3R-CuLaO$_{2}$ | r2SCAN+rVV10 | density 5.43 g/cm^3 | ΔE vs. competing phases 56 meV per atom | energy of cohesion 6.02 eV/atom
Tl3In3TeS2 (space group P31m) | HSE06 hybrid DFT | theoretical smallest direct gap 1.03 eV | theoretical band gap including spin-orbit coupling 0.59 eV
IrTc$_{6}$Si (space group #187) | time-dependent LDA | main EELS peak energy (TDDFT) 27.7 eV
NbP (space group #63) | PET-OMat-S (machine-learned potential) | enthalpy of formation -0.75 eV/atom
perovskite ScLaO$_{3}$ | r2SCAN meta-GGA | static relative permittivity 30.0; vs measured: static permittivity 30 (298 K)
B$_{3}$P$_{2}$N (space group #44) | DFT (PBE) | hole effective mass (harmonic mean over directions) 0.290 mₑ | Hill shear modulus 183.4 GPa | Young's modulus (Voigt–Reuss–Hill average) 420.5 GPa | maximum phonon frequency at Γ (simulation cell) 946.7 1/cm | E$_{mix}$ (ref. BP and BN, both F$\bar{4}$3m) 328.6 meV per atom | Poisson's ratio from the Hill-averaged bulk and shear moduli 0.146
ScCsSe$_{2}$ (space group #166) | r2SCAN, of the electrons alone, at long wavelengths | birefringence Δn 0.276 | refractive index 2.439
SnSO$_{4}$ (space group #62) | r2SCAN meta-GGA | density 3.99 g/cm^3 | ΔE vs. competing phases 45 meV per atom | energy of cohesion 4.39 eV/atom; vs measured: density 4.15 g/cm³ (experimental, not X-ray)
Zn$_{5}$Ni$_{3}$Co$_{2}$ (space group #123) | r2SCAN meta-GGA | atomic volume 11.8 Å³ per atom
SbPO4 (space group P21/m) | r2SCAN+rVV10 | density 4.46 g/cm^3 | ΔE vs. competing phases -73 meV per atom | energy of cohesion 5.02 eV/atom; vs measured: density 4.45 g/cm³ (X-ray density)
CaNd2Te4 (space group R-3m) | DFT (PBE) (remark: 4f moments left out) | magnetization M 0.00 μB/atom
Ba3Hf2SnO9 (space group P4/mmm), N substituting for O (site 2 of 4), 11.1% N | PBE0 | theoretical width of the largest electronic gap close to E$_{F}$ 2.553 eV | theoretical ε(lowest unoccupied) − ε(highest occupied) 0.000 eV | net spin magnetisation per cell 1 μB | max. atomic spin moment m$_{s}$ 0.609 μB
AlGaP$_{2}$ (space group #115) | DFT (PBE) (remark: doubtful: the result may have an error that comes from the set-up or the analysis) | wavenumber of the lowest-lying optical phonon at the Brillouin zone centre (negative if imaginary) 40.21 1/cm
AlB2-type HfB$_{2}$ | DFT (PBEsol) (remark: doubtful) | ρ(300 K) 4.7 uOhm cm; vs measured: resistivity 11 μΩ cm
Pd$_{4}$Ni$_{4}$Mo (space group #139) | DFT (PBE) | enthalpy of formation 0.01 eV/atom
fcc Cu | r2SCAN meta-GGA | EPC constant λ 0.124 | electronic mean free path at T = 300 K 40.06 nm; vs measured: electron–phonon coupling constant 0.13 (tunnelling)
K2Ni(CO3)2 (space group C2/m) | DFT (PBE) | enthalpy of formation -1.53 eV/atom
Ir$_{3}$Zr (space group #221), at the lattice parameters of TiIr$_{3}$ | PET-OMAD-S (machine-learned potential) | speed of sound (longitudinal, polycrystalline) 5.759 km s⁻¹ | polycrystalline transverse sound velocity 3.185 km s⁻¹ | Debye characteristic temperature from elastic data 437.7 K
Cs$_{3}$P$_{7}$ (space group #161) | r2SCAN+rVV10 | density 2.97 g/cm^3 | ΔE vs. competing phases 20 meV per atom | energy of cohesion 3.25 eV/atom
CuPtPd$_{2}$ (space group #65) | DFT (PBEsol) | density 14.02 g/cm^3 | electronic density of states at the Fermi level N(E$_{F}$) 0.98 per eV per atom
NbAg$_{2}$RbS$_{4}$ (space group #12) | r2SCAN+rVV10 | theoretical smallest direct gap 1.94 eV
Li3IrF6 (space group R3), interstitial H | the study of a defect (r2SCAN, against HSE06's band edges) | formation energy of the defect with the Fermi level at mid-gap, under growth conditions that favour it 2.19 eV
Ga$_{3}$InSe$_{6}$ (space group #1) | r2SCAN meta-GGA | high-frequency dielectric constant 6.67 | minimum optical phonon frequency at q = 0 46 1/cm | highest zone-centre phonon wavenumber with the longitudinal-optical (LO) correction 296 1/cm
Np$_{2}$CsSe$_{6}$ (space group #71) | r2SCAN meta-GGA | maximum atomic magnetic moment μ$_{max}$ 3.45 μB | Fermi-level spin polarization magnitude 100 %